TeSe2 (C2/m), -1% uniaxial strain along [001] by rVV10 → total energy per atom referenced to zero strain 0.379 meV per atom, uniaxial tensile stress (negative in compression) -0.436 GPa
cerium actinium cobalt oxide CeAc$_{2}$CoO$_{6}$ (P2$_{1}$/c) by r²SCAN+U → net spin moment 0.0 μ_B/atom
ZrSiCSn (P3m1) by r2SCAN → V/N 19 Å3/atom
cubic quadruple perovskite SrMn$_{7}$O$_{12}$, -1% biaxial strain in the (001) plane by r2SCAN → net spin moment 1.4 μ_B/atom
UPCl$_{10}$ (P$\bar{1}$) by r²SCAN+rVV10 → energy separation to the next valence band of the same spin 0.05 eV, energy separation between the spin-up and spin-down valence-band maxima 1.13 eV
lanthanum magnesium germanide La$_{2}$MgGe$_{2}$ (P4/mbm) by r2SCAN → elastic constant C$_{11}$ 92.2 GPa, elastic constant C$_{12}$ 41.6 GPa, elastic constant C$_{13}$ 48.0 GPa, elastic constant C$_{33}$ 121 GPa, elastic constant C$_{44}$ 64.6 GPa, elastic constant C$_{66}$ 55.3 GPa
tin vanadium oxide SnVO$_{4}$ (I4$_{1}$md), temperature: 300 by r2SCAN → Γ$_{4ph}$/Γ$_{total}$ of heat-carrying phonons at 300 K (r2SCAN, BTE) 28.5 %, Λ$_{50}$ at 300 K (phonon BTE, r2SCAN) 3.0 nm
Zr$_{4}$Ru$_{3}$Ir intermetallic (Pmmm) by r2SCAN → density of states at the Fermi level with spin-orbit coupling 0.46 per eV per atom, E$_{coh}$ with spin-orbit coupling 6.63 eV atom⁻¹
hexagonal promethium oxide, at 600 K by r2SCAN → third-order anharmonic force in classically sampled thermal configurations as a percent of the harmonic force 22, percent 4-phonon contribution to τ⁻¹ of heat-carrying phonons 22, 100 × κ$_{C}$/(κ$_{P}$ + κ$_{C}$) 15
Ag$_{4}$GeO$_{5}$ (I4) by r2SCAN → basal-plane hole effective mass 1.1 mₑ, m$_{h}$* along c 2.8 mₑ
Gd4PtCd (F-43m) by r2SCAN → Gd 5d PDOS at E$_{F}$ (states/eV/Gd atom) 0.82, Gd 4f PDOS at E$_{F}$ (states/eV/Gd atom) 0.045, Pt 5d PDOS at E$_{F}$ (states/eV/Pt atom) 0.13, Cd 4d PDOS at E$_{F}$ (states/eV/Cd atom) 0.013
Ni$_{5}$Pt$_{2}$ intermetallic (C2/m), (100) surface, terminated by a half layer of Ni, with Ni and Ni beneath by r2SCAN → outward displacement of the outermost Ni atoms relative to the slab centre -0.18 Å
NiPtZn2 (Pmmn) by r2SCAN → ρλ figure of merit along the worst transport axis 14.9 ×10⁻¹⁶ Ω m²
ordered Hf$_{0.5}$Zr$_{0.5}$O$_{2}$ (Pc), pair made of interstitial H and Hf-site Al, an ordered alloy by PBE0 → pairing energy (energy cost of separating the pair) for (Al$_{Hf}$-H$_{i}$)$^{+1}$ from Al$_{Hf}^{0}$ + H$_{i}^{+1}$ 0.27 eV, pairing energy (energy cost of separating the pair) for (Al$_{Hf}$-H$_{i}$)$^{0}$ from Al$_{Hf}^{-1}$ + H$_{i}^{+1}$ 0.80 eV, pairing energy (energy cost of separating the pair) for (Al$_{Hf}$-H$_{i}$)$^{-2}$ from Al$_{Hf}^{-1}$ + H$_{i}^{-1}$ 0.00 eV
anti-Th3P4-type Pr$_{4}$As$_{3}$ by r²SCAN+rVV10 → optical absorption per unit volume of a small spherical particle in water between 400 and 700 nm 15 μm²/μm³, optical absorption per unit volume of a small spherical particle in water between 700 and 1350 nm 9.0 μm²/μm³
La$_{8}$CoCu$_{2}$ intermetallic (C2/m) by r2SCAN → elastic constant C$_{11}$ 51.9 GPa, elastic constant C$_{12}$ 24.3 GPa, elastic constant C$_{13}$ 26.7 GPa, elastic constant C$_{22}$ 47.7 GPa, elastic constant C$_{23}$ 27.5 GPa, elastic constant C$_{33}$ 49.9 GPa